Simulation summary

With hybrid DFT (HSE06), we obtain for Mg2BN2Br [#15] (at 8 GPa) a calculated direct gap Eg,dir of 5.314 eV.